Simulation summary

Within MACE-MPA-0+D3(BJ) (machine-learned potential), rhombohedral Sn3SSe5 [R3, no. 146] is found to have a unit-cell volume (hexagonal axes) of 676.5 Å³, a number of formula units Z of 3 and a volume per atom of 25.06 Å³. tetragonal HfSi2N4 [I-42d, no. 122] was studied in PBEsol, where its unit-cell volume equals 288.2 Å³ and its number of formula units Z equals 4. Within PBEsol, Ni2CuAl [Pmmm] is found to have a unit-cell volume of 44.90 Å³ and a number of formula units Z of 1. trigonal Sc2Ge2Te5 [P-3m1, no. 164] was studied in rev-vdW-DF2, where its unit-cell volume (9 atoms) equals 256.8 Å³ and its volume per atom equals 28.53 Å³. Ir2Ta [Pnma] was studied in HSE06, where its unit-cell volume (12 atoms) equals 181.9 Å³. cubic Cr3Pd intermetallic [Pm-3n, no. 223] was studied in r²SCAN, where its unit-cell volume equals 98.04 Å³ and its number of formula units Z equals 2. cubic HfMo2Mn intermetallic [F-43m, no. 216] was studied in vdW-DF-C09, where its unit-cell volume equals 243.3 Å³ and its number of atoms in the cell equals 16. Zr3Ni [Cmcm] was studied in SevenNet-0 (machine-learned potential), where its unit-cell volume (Z = 4) equals 320.7 Å³.